Compound & Symmetry & System & Theory & Remark & Relative energy E$_{rel}$ (reference: C2/m ordering) [meV atom⁻¹] \\
\hline
triclinic Ba$_2$OHI & P$\bar{1}$, #2 & P$\bar{1}$ configuration, 57% heteroatomic pairs & HSE06 & doubtful: it includes the strain energy of another functional's geometry & -1.315 \\
triclinic VCrB$_2$ & P$\bar{1}$, #2 & - & LDA & doubtful: it includes the strain energy of another functional's geometry & -5.935 \\